## YCoSi2 (Cmcm), on the lattice of LaCoSi2
PBEsol+DMFT results
electronic heat capacity coefficient γ: 14.408 mJ/(mol K²)

## SrHfNi10 (Pmmm)
DFT (r2SCAN) results
energy above hull: 57 meV/atom
cohesive energy: 4.68 eV/atom
states at Fermi level: 0.76 per eV per atom
unenhanced Sommerfeld coefficient: 21.5 mJ/(mol K²)
density: 8.92 g/cm³
formation energy with spin-orbit coupling: -0.120 eV/atom

## 1T-MoTe2 (P-3m1)
PBEsol+DMFT results
electronic heat capacity coefficient γ: 3.231 mJ/(mol K²)

## VPd2 (Immm)
DFT (r2SCAN) results
energy above hull: 0.0 meV/atom
cohesive energy: 4.60 eV/atom
states at Fermi level: 0.63 per eV per atom
unenhanced Sommerfeld coefficient: 4.44 mJ/(mol K²)
density: 10.12 g/cm³

## VGe2 (P6222), +3.6% biaxial strain in the (11-20) plane
PBEsol+DMFT results
electronic heat capacity coefficient γ: 9.357 mJ/(mol K²)

## SrLaPd10 (Pmmm)
DFT (r2SCAN) results
energy above hull: 0.0 meV/atom
cohesive energy: 4.39 eV/atom
states at Fermi level: 0.92 per eV per atom
unenhanced Sommerfeld coefficient: 26.0 mJ/(mol K²)
density: 9.65 g/cm³

## Na3AsS3 (P213)
DFT (r2SCAN) results
isochoric heat capacity (50 K): 54.6 J/(mol K)
isochoric heat capacity (100 K): 110.6 J/(mol K)
isochoric heat capacity (200 K): 151.2 J/(mol K)
isochoric heat capacity (298 K): 163.1 J/(mol K)
isochoric heat capacity (600 K): 171.5 J/(mol K)
isochoric heat capacity (1000 K): 173.6 J/(mol K)

## HfV14W (Cmmm)
DFT (r2SCAN) results
energy above hull: 57 meV/atom
cohesive energy: 4.95 eV/atom
states at Fermi level: 1.25 per eV per atom
unenhanced Sommerfeld coefficient: 47.0 mJ/(mol K²)
density: 7.86 g/cm³
formation energy with spin-orbit coupling: 0.037 eV/atom

## AgZn6Al3 (P-3m1)
DFT (r2SCAN) results
energy above hull: 30 meV/atom
cohesive energy: 2.24 eV/atom
states at Fermi level: 0.25 per eV per atom
unenhanced Sommerfeld coefficient: 6.0 mJ/(mol K²)
density: 6.36 g/cm³

## La3Ni3Al (Cmcm)
DFT (r2SCAN) results
energy above hull: 14 meV/atom
cohesive energy: 4.56 eV/atom
states at Fermi level: 0.80 per eV per atom
unenhanced Sommerfeld coefficient: 13.30 mJ/(mol K²)
density: 6.84 g/cm³

## Ti (Pm-3n)
PBEsol+DMFT results
electronic heat capacity coefficient γ: 11.91 mJ/(mol K²)
measured: Ti (P63/mmc): Sommerfeld coefficient 3.3 mJ/(mol K²) (low temperature)

## Ti4C3N (Pm-3m)
DFT (r2SCAN) results
vibrational entropy (50 K): 1.6 J/(mol K)
vibrational entropy (100 K): 12.8 J/(mol K)
vibrational entropy (200 K): 56.0 J/(mol K)
vibrational entropy (298 K): 103.2 J/(mol K)
vibrational entropy (600 K): 216.8 J/(mol K)
vibrational entropy (1000 K): 312.8 J/(mol K)

## Sc3Te2Se2 (C2/m)
r²SCAN+rVV10 results
energy above hull: 15 meV/atom
cohesive energy: 5.00 eV/atom
states at Fermi level: 0.32 per eV per atom
unenhanced Sommerfeld coefficient: 5.39 mJ/(mol K²)
density: 5.19 g/cm³
formation energy with spin-orbit coupling: -1.697 eV/atom

## GaAl2As3 (C222)
DFT (r2SCAN) results
lowest optical phonon at the zone centre (negative if imaginary): 80.57 cm⁻¹
mean linear thermal expansion coefficient at 300 K: 4.956 10⁻⁶/K
mean Grüneisen parameter at 300 K: 0.689
heat capacity at constant pressure at 300 K: 134.52 J/(mol K)
entropy at 298.15 K: 169.68 J/(mol K)

## Ga5P2As3 (I-4m2)
DFT-PBEsol results
lowest optical phonon at the zone centre (negative if imaginary): 56.71 cm⁻¹
mean linear thermal expansion coefficient at 300 K: 5.046 10⁻⁶/K
mean Grüneisen parameter at 300 K: 0.653
heat capacity at constant pressure at 300 K: 227.7 J/(mol K)
entropy at 298.15 K: 310.5 J/(mol K)

## MgHfZn2 (P4/mmm)
DFT (r2SCAN) results
energy above hull: 50 meV/atom
cohesive energy: 2.92 eV/atom
states at Fermi level: 0.45 per eV per atom
unenhanced Sommerfeld coefficient: 4.20 mJ/(mol K²)
density: 7.97 g/cm³
formation energy with spin-orbit coupling: -0.164 eV/atom

## Ta2Cr4Zn3C3 (C2/c)
DFT (r2SCAN) results
energy above hull: 68 meV/atom
cohesive energy: 4.97 eV/atom
states at Fermi level: 0.24 per eV per atom
unenhanced Sommerfeld coefficient: 6.7 mJ/(mol K²)
density: 9.35 g/cm³
formation energy with spin-orbit coupling: -0.205 eV/atom

## HfGa2-type TiAl2, at 5 GPa
PBEsol+DMFT results
electronic heat capacity coefficient γ: 2.433 mJ/(mol K²)

## LaOBr (P4/nmm)
DFT (r2SCAN) results
vibrational entropy (50 K): 12.3 J/(mol K)
vibrational entropy (100 K): 36.0 J/(mol K)
vibrational entropy (200 K): 72.9 J/(mol K)
vibrational entropy (298 K): 98.7 J/(mol K)
vibrational entropy (600 K): 147.9 J/(mol K)
vibrational entropy (1000 K): 185.7 J/(mol K)

## Ti3Mn4Al (Im-3m), double counting: fixed, bands: pbesol, kelvin: 600
PBEsol+DMFT at 600 K with a fixed double counting results
magnetic ions' share of the states at the poorer edge of the gap by DMFT, taken as 0 if there is no gap or a wide band sets it: 0.00 %
electronic heat capacity coefficient by DMFT: 56.8 mJ/(mol K²)

## SrRh2GaSi (P4/nmm)
DFT (r2SCAN) results
energy above hull: 13 meV/atom
cohesive energy: 4.90 eV/atom
states at Fermi level: 0.39 per eV per atom
unenhanced Sommerfeld coefficient: 4.55 mJ/(mol K²)
density: 7.20 g/cm³

## Ir2PtNi (I-4m2), +1.5% biaxial strain in the (001) plane, other dimensions held
PBEsol+DMFT results
electronic heat capacity coefficient γ: 15.752 mJ/(mol K²)

## amorphous Ge5Te85Se10
r²SCAN+rVV10 results
remark: a learned potential made the glass
vibrational entropy at 300 K: 6.12 k_B per atom
zero-point energy: 17.3 meV/atom

## Pt2Ti9N8 (R-3m)
r²SCAN, harmonic, at constant volume results
harmonic heat capacity at 298 K by r2SCAN: 361 J/(mol K)